At the r2SCAN+rVV10 level, CuNiSn4 (P4/mmm) shows a conventional cell volume of 124.8 Å³ and a number of atoms in the cell of 6. According to DFT-PBEsol, Rb2TlGaCl6 (P4/mmm) has a conventional cell volume (Z = 1) of 295.7 Å³. According to DFT-r2SCAN, MgPd4In (Cmmm) has a conventional cell volume (12 atoms) of 190.9 Å³ and a volume per atom of 15.91 Å³. According to SevenNet-0+D3(BJ) (machine-learned potential), CdSbI (P21/m) (remark: doubtful) has a conventional cell volume of 227.5 Å³, a number of formula units Z of 2 and a volume per atom of 37.92 Å³. According to DFT-r2SCAN, KInSe (Cmcm) (remark: doubtful) has a conventional cell volume (12 atoms) of 349.3 Å³. According to DFT-PBEsol, BiS2 (C2/m) has a conventional cell volume of 555.9 Å³ and a number of atoms in the cell of 24. At the DFT-r2SCAN level, AuCuNiSn (Ama2) shows a conventional cell volume (16 atoms) of 240.9 Å³. At the r2SCAN+rVV10 level, RbSrSb (Pnma) shows a conventional cell volume (12 atoms) of 495.6 Å³ and a volume per atom of 41.30 Å³. According to DFT-PBEsol, Y3C2 (C2/m) has a conventional cell volume of 203.8 Å³ and a number of formula units Z of 2. According to MACE-MPA-0 (machine-learned potential), cubic BaSnO3 (Pm-3m) has a conventional cell volume (Z = 1) of 73.25 Å³. At the r2SCAN+D3(BJ)-ATM level, Ge2SnS2Se4 (P3m1) shows a conventional cell volume (Z = 1) of 208.4 Å³. According to PET-MAD-S 1.6 (machine-learned potential), BeNa2SiTeSe3 (P1) has a conventional cell volume of 199.7 Å³ and a number of formula units Z of 1. According to DFT-PBEsol, ZrCrSi4C6 (Pmm2) has a conventional cell volume (Z = 1) of 134.4 Å³. At the GFN1-xTB (tight binding) level, InGa3P4 (Pm) shows a conventional cell volume of 185.2 Å³ and a number of formula units Z of 1. According to r2SCAN+D3(BJ)-ATM, Rb2PdO2 (Immm) has a conventional cell volume of 176.4 Å³, a number of atoms in the cell of 10 and a volume per atom of 17.64 Å³. At the r2SCAN+D3(BJ) level, C2HgN2 (I-42d) shows a conventional cell volume of 798.5 Å³, a number of atoms in the cell of 40 and a volume per atom of 19.96 Å³. According to DFT-r2SCAN, ZnS2 (Pa-3) has a conventional cell volume (Z = 4) of 210.6 Å³. At the r2SCAN+SOC level, MgPt2Sn (I4/mmm) shows a conventional cell volume (8 atoms) of 134.3 Å³. At the DFT-r2SCAN level, ordered CdS0.5Se0.5 (P-4m2) shows a conventional cell volume (8 atoms) of 216.5 Å³. According to MACE-MPA-0 (machine-learned potential), V6WPt (I4/mmm) has a conventional cell volume of 223.6 Å³ and a number of formula units Z of 2. At the PBE+D3(BJ) level, In8Te2Se5S (Pm) shows a conventional cell volume (16 atoms) of 488.2 Å³ and a volume per atom of 30.51 Å³. At the DFT-PBE level, NpB6 (Pm-3m) shows a conventional cell volume of 68.25 Å³ and a number of formula units Z of 1. According to PET-OMat-S (machine-learned potential), NaCuAs (P63/mmc) has a conventional cell volume of 124.6 Å³ and a number of formula units Z of 2. At the DFT-r2SCAN level, CaGd2Te4 (P2/m) shows a conventional cell volume (Z = 1) of 248.6 Å³. At the PET-OMat-S (machine-learned potential) level, Cd6S4SeTe (P3m1) shows a conventional cell volume of 339.8 Å³ and a number of formula units Z of 1. According to DFT-r2SCAN, SrCo2Ga3 (P6/mmm) has a conventional cell volume of 101.6 Å³ and a number of formula units Z of 1. According to DFT-PBE, Ba2PbZrO6 (P4/mmm) has a conventional cell volume (10 atoms) of 157.7 Å³. According to DFT-PBEsol, BaSrSiO4 (P212121) has a conventional cell volume of 406.3 Å³ and a number of formula units Z of 4. According to SevenNet-0 (machine-learned potential), rutile VO2 (P42/mnm) (remark: doubtful: it relaxed to a cell whose proportions differ from the given one's by over 8%) has a conventional cell volume of 61.88 Å³ and a number of formula units Z of 2. According to DFT-HSE06, Ir2CoNi (I-4m2) (remark: doubtful: a missing or small moment may come from starting with too little spin, or none) has a conventional cell volume (8 atoms) of 97.06 Å³. According to MACE-MPA-0 (machine-learned potential), PbMoO3Se (Amm2) has a conventional cell volume of 252.3 Å³, a number of formula units Z of 2 and a volume per atom of 21.03 Å³. According to DFT-PBE, InGaAlAs3 (P3m1) has a conventional cell volume (12 atoms) of 307.1 Å³ and a volume per atom of 25.59 Å³.